compound  space group  case  method  remark  result
Ti8GaSb2  C2/m, #12  -  DFT-r2SCAN  -  mean Ti Bader volume 14.5 Å³; mean Ga Bader volume 22.8 Å³; mean Sb Bader volume 29.2 Å³
α-quartz BeF2  P3121  -  DFT-r2SCAN  signs depend on the cell's orientation  e11 coefficient 0.08 C/m²; e14 coefficient -0.02 C/m²
Sc3GaTe6  Cmc21, #36  point defect V_Sc, Wyckoff position 8b at (0.18, 0.4, 0.11)  r²SCAN+rVV10 with HSE06 band edges  -  transition level (+/−) above Ev 0.25 eV; transition level (+/−) below Ec 0.80 eV; transition level (−/3−) above Ev 0.47 eV; transition level (−/3−) below Ec 0.58 eV
LaTiPt2Zn  I-4m2, #119  -  DFT-r2SCAN  -  total magnon bandwidth W_mag 58 meV
Cu2CdIn2Se5 (010)  Cm, #8  8.3 Å slab  HSE12  -  conduction band minimum below the vacuum level 4.08 eV
Li2PbSiSe3S  Cm  -  DFT-r2SCAN  -  electron mass in a direction 17° away from the perpendicular to the b–c plane 0.22 m_0; electron mass parallel to the b-axis 0.94 m_0; electron mass 17° off the c-axis 1.1 m_0
Ca2Sb  I4/mmm, #139  300 K  r²SCAN+rVV10  -  Λ_median of heat-carrying phonons 20 nm; median vg of heat-carrying phonons 2.5 km s⁻¹; median τ of heat-carrying phonons 8.3 ps
LaCuSbO  P4/nmm, #129  -  DFT-HSE06  -  calculated band gap including spin-orbit coupling 0.00 eV